Calculated properties

We ran r2SCAN+U on Ba2CoO6Pd (space group C2/m, monoclinic) and found that its Drude plasma energy ħΩ_p is 0.53 eV, its rms Fermi velocity ⟨v_F²⟩^(1/2) is 0.58 ×10⁵ m/s, its electrical resistivity times electron MFP is 113 ×10⁻¹⁶ Ω m², its smallest principal plasma frequency is 0.19 eV, its maximum plasma frequency is 0.64 eV and its ρλ product along the best axis is 78.5 ×10⁻¹⁶ Ω m². When the (0001) Ge2Hf2NiPS surface (space group P-3m1, trigonal) is calculated with the study of adsorption in HSE06+D4 (starting from r2SCAN's structures), the E_ads of CO (HSE06+D4) is -0.10 eV. We ran r2SCAN+rVV10 on LiInI4 (space group P21/c) and found that its n-type DOS effective mass is 2.6 mₑ, its effective density of states in the conduction band at room temperature is 1.1e+20 cm^-3, its energy separation between the two lowest conduction bands is 0.00 eV, its valence-band hole effective mass is 2.3 mₑ, its valence band DOS mass is 3.2 mₑ and its effective density of states in the valence band at room temperature is 1.4e+20 cm^-3. We ran DFT-PBEsol on Al2Au2CuHf2Zn (space group P-4m2, tetragonal) and found that its wavenumber of the lowest-lying optical phonon at the Brillouin zone centre (negative if imaginary) is 12.65 cm⁻¹. We ran DFT-r2SCAN on CaGaLiN2 (space group P2_1/c, monoclinic) (300 K) and found that its lattice thermal conductivity along the a axis is 7.8 W/m·K, its lattice thermal conductivity along the b axis is 7.2 W/m·K and its c-axis lattice thermal conductivity is 9.4 W/m·K. We ran DFT-r2SCAN on CaScAg2 (space group P4/mmm) and found that its calcium 3d density of states at the Fermi energy per eV per calcium atom is 0.64, its scandium 3d density of states at the Fermi energy per eV per scandium atom is 1.13 and its silver 4d density of states at the Fermi energy per eV per silver atom is 0.054. When RbInS2 (space group I-4m2) is calculated with DFT-r2SCAN, the average electron effective mass is 0.26 mₑ. We ran DFT-PBEsol on a slab cut parallel to the (001) plane of Au4Cu2Zn3 (about 12 Å thick, orientation given in the ordered crystal's axes, with cadmium in place of the outermost gold) and found that its computed E_gap is 0.00 eV. When MgHg4SeTe4 (space group Imm2) is calculated with DFT-PBEsol, the wavenumber of the lowest-lying optical phonon at the Brillouin zone centre (negative if imaginary) is 17.14 cm⁻¹. We ran r2SCAN + SOC on FeCu2 (space group I4/mmm) and found that its Fe orbital magnetic moment (spin quantization axis along c) is 0.050 μ_B, its Cu orbital magnetic moment (spin quantization axis along c) is 0.004 μ_B and its orbital moment per Cu atom (M ∥ a) is 0.004 μ_B. We ran r2SCAN+rVV10 with HSE06 band edges on interstitial Ba in Ba2MgAs2 (space group Cmc21) (remark: further charges may be stable) and found that its photoluminescence linewidth at room temperature for recombination of a valence-band hole with the defect in charge state +1 is 0.26 eV. When Np2PuRb3Se6 (space group C2/m, monoclinic) is calculated with r2SCAN+rVV10 shifted to the HSE06 gap, the computed absorption threshold measured from the band-gap energy is 0.09 eV, the optical absorption edge at 10 μm⁻¹ (direct transitions only) is 1.87 eV, the direct contribution to the absorption coefficient at 589 nm is 10 per μm and the ideal solar cell efficiency for a 0.5 μm thick absorber with direct absorption only is 25.3 %.